First-principles data

Q: What does r²SCAN give for Ru2 Ta1 Zr1 (space group #123)?
A: The lowest Γ-point phonon frequency excluding acoustic modes (imaginary reported as negative) is 102.7 1/cm.